First-principles data

La3Au4Ge4 in Immm was studied in r2SCAN meta-GGA, where its interband contribution to ε_2 at 0.5 eV equals 53, its interband contribution to ε_2 at 0.75 eV equals 35, its interband contribution to ε_2 at 1 eV equals 26, its interband contribution to ε_2 at 1.25 eV equals 25, its interband contribution to ε_2 at 1.5 eV equals 17 and its interband contribution to ε_2 at 2 eV equals 17.

Within DFT-LDA, NbFeIrNi in Pmmm (spins parallel) is found to have a cell volume per atom of 12.7 Å³ per atom.

NH3BH3 in Cmc21 was studied in r2SCAN+rVV10, where its √⟨u_a²⟩ of N at 298 K equals 0.185 Å, its b-axis RMS displacement of N at 298 K equals 0.182 Å, its r.m.s. amplitude of thermal vibration of N along the c-axis at T = 298 K equals 0.201 Å, its √⟨u_a²⟩ of H at 298 K equals 0.271 Å, its b-axis RMS displacement of H at 298 K equals 0.256 Å and its r.m.s. amplitude of thermal vibration of H along the c-axis at T = 298 K equals 0.259 Å.

Within r2SCAN with HSE06 band edges, Nd on the Y site in YZnAsO in P4/nmm (in the growth that favours it most) is found to have a formation energy (charge 0, Fermi level at VBM) of 0.03 eV.

Within r2SCAN meta-GGA, Pd2ScF8 in C2/m is found to have an elastic shear modulus of 21.9 GPa, a Young's modulus E of 57.1 GPa, a ν of 0.31, a mass density of 4.61 g cm⁻³, a bulk modulus (K) of 40.2 GPa and a universal anisotropy index A^U of 4.2.

Ba12Ag2Au5 in C2/m was studied in r2SCAN meta-GGA, where its Ag–Ag nearest-neighbor distance equals 2.92 Å, its first-neighbor distance r(Ba–Au) equals 3.18 Å and its first-neighbor distance r(Ba–Ag) equals 3.32 Å.

Within vdW-DF3-opt1, WO3 in P4/nmm (remark: without LO-TO splitting) is found to have a highest optical phonon frequency at Γ of 1037 1/cm.

KH2Cl3 in C2/c was studied in r2SCAN meta-GGA, where its occupation n_3p per K atom equals 6.0, its occupied K 3p band center relative to the valence band maximum equals -11.33 eV, its occupation n_1s per H atom equals 0.5, its occupied H 1s band center relative to the valence band maximum equals -4.69 eV, its occupation n_3p per Cl atom equals 5.5 and its occupied Cl 3p band center relative to the valence band maximum equals -1.21 eV.

Within r2SCAN+rVV10, CuMoTeO6 in P2_12_12 is found to have a depth of the monolayer conduction band minimum below the vacuum level of 5.98 eV, a single-layer total magnetization of 1 μB per formula unit, a monolayer thickness excluding van der Waals radii of 7.40 Å, a stacking period per layer in the parent crystal of 8.71 Å and a closest interlayer contact distance of 2.81 Å.

La3Mg5 in Im-3m was studied in r2SCAN meta-GGA, where its V_zz at the La nucleus equals 1.98 ×10²¹ V/m², its electric field gradient asymmetry η at the lanthanum nucleus equals 0.00, its magnitude of C_Q(La) equals 9.89 MHz and its maximum lanthanum nuclear quadrupole resonance (NQR) frequency equals 2.12 MHz.

USI3 in Imma was studied in r2SCAN+rVV10, where its VBM offset between the two spin channels equals 0.08 eV and its width of the fully spin-polarized energy window above the CBM equals 0.70 eV.

Ga2B2As3Sb in P3m1 was studied in r2SCAN meta-GGA, where its cell volume per atom equals 19.3 Å³ per atom.

Within r2SCAN meta-GGA, TiTa2Ru in I4/mmm is found to have a lightness in the CIE L*a*b* color space of 79, an a* of 1, a b* of -1 and a metric chroma C*_ab of 2.

Within r2SCAN meta-GGA, MnVCo6Ga4 in C2/m (remark: doubtful) is found to have a cell volume per atom of 11.7 Å³ per atom.

amorphous Sn52Zn28Ge20 oxide was studied in r2SCAN+rVV10 (remark: a learned potential made the glass), where its harmonic vibrational heat capacity per unit mass at 100 K equals 0.177 kJ/(kg K), its harmonic vibrational heat capacity per unit mass at 150 K equals 0.263 kJ/(kg K), its harmonic vibrational heat capacity per unit mass at 200 K equals 0.329 kJ/(kg K), its harmonic vibrational heat capacity per unit mass at 250 K equals 0.380 kJ/(kg K), its harmonic vibrational heat capacity per unit mass at room temperature equals 0.417 kJ/(kg K) and its harmonic vibrational heat capacity per unit mass at 400 K equals 0.466 kJ/(kg K).

LaMgZnGe2 in I-4m2 was studied in r2SCAN meta-GGA, where its cell volume per atom equals 21.0 Å³ per atom.

Au10Ga2Bi in P-1 was studied in r2SCAN meta-GGA, where its mean Bader atomic volume of gold equals 20.0 Å³, its mean Bader atomic volume of gallium equals 12.5 Å³ and its mean Bader atomic volume of bismuth equals 24.5 Å³.

NbNi2B2 in Pmmn was studied in r2SCAN meta-GGA, where its mass density equals 7.63 g cm⁻³, its energy relative to the most stable decomposition products equals 227 meV per atom, its cohesive energy equals 5.96 eV atom⁻¹ and its DOS at E_F equals 0.47 per eV per atom.

Within r2SCAN+SOC, NbW4Mo(010) surface in Cmm2 (13.4 Å film) is found to have an electron work function of 4.76 eV.

Within r2SCAN meta-GGA, RuPt3 in P4/mmm is found to have a lightness in the CIE L*a*b* color space of 90, an a* of 1, a b* of 2 and a metric chroma C*_ab of 2.

Within GGA-PBEsol, Mg4TeO3 in P6_3mc is found to have an average electronic part of the relative permittivity of 4.247, a long-wavelength index of refraction (isotropic average) of 2.061 and a birefringence (n_e − n_o) of 0.043.

Within r2SCAN meta-GGA, Mg2Ni3Rh(01-12) surface in R-3m (half a layer of Ni termination above Mg) is found to have a half the trace of the surface stress tensor (tensile positive) of 1.5 N/m.

Within r2SCAN meta-GGA, ZrNi2P2 in I4/mmm is found to have a r.m.s. amplitude of thermal vibration of Zr along the c-axis at T = 298 K of 0.071 Å, a u_rms of Zr perpendicular to c at 298 K of 0.087 Å, a r.m.s. amplitude of thermal vibration of Ni along the c-axis at T = 298 K of 0.103 Å, a u_rms of Ni perpendicular to c at 298 K of 0.073 Å, a r.m.s. amplitude of thermal vibration of P along the c-axis at T = 298 K of 0.071 Å and a u_rms of P perpendicular to c at 298 K of 0.074 Å.

half-Heusler HfRhAs in F-43m was studied in r2SCAN meta-GGA, where its lowest zone-center optical phonon frequency (negative if imaginary) equals 176.3 1/cm and its birefringence (n_e − n_o) equals 0.000.

Within r2SCAN with HSE06 band edges, a TaIr contact on SiGe(100) (remark: this method failed its lab check) is found to have a Schottky barrier to the conduction band of 0.69 eV and a Schottky barrier to the valence band of 0.34 eV.

CuAsO4 in C2/m was studied in r2SCAN+rVV10, where its exfoliation energy per unit area equals 14.2 meV Å⁻², its exfoliation energy equals 36 meV per atom, its exfoliation energy for a more favorable stacking order equals 21.9 meV Å⁻² and its single-layer ionization energy (IE) equals 8.42 eV.

Within r2SCAN meta-GGA, Ba3SiSe4O in R3m is found to have an average electronic part of the relative permittivity of 4.718, a long-wavelength index of refraction (isotropic average) of 2.172 and a birefringence (n_e − n_o) of -0.196.

Within r2SCAN meta-GGA, ScTi4N6(154) surface in Cmcm is found to have an electron work function of 3.08 eV.

Within PET-OMAD-S (machine-learned potential), Mg5ZrTa3 in Imm2 is found to have a Hill-averaged shear modulus G_H of 35.32 GPa, an isotropic Young's modulus in the Voigt–Reuss–Hill (VRH) scheme of 89.45 GPa, a highest phonon frequency at q = 0 for the cell used in the calculation of 255.9 1/cm, an alloy formation enthalpy from the I4/mmm parent compounds Mg5Zr4 and Mg5Ta4 of 1.728 meV per atom, a ν_H of 0.266 and a longitudinal sound velocity v_l (polycrystalline) of 4.014 km/s.

Sc3TiTa3N8 in R-3m was studied in HSE06 hybrid DFT, where its calculated band gap with SOC equals 0.00 eV.

CaFe2C2 in I4/mmm (at 6 GPa) was studied in HSE06 hybrid DFT, where its calculated band gap E_g equals 0.00 eV.

The (001) surface of Ca2CrHfO6 in P21/c (ending in 2 O over CrHf, from the bulk band edges) was studied in r2SCAN+U, where its surface electron affinity equals 4.83 eV.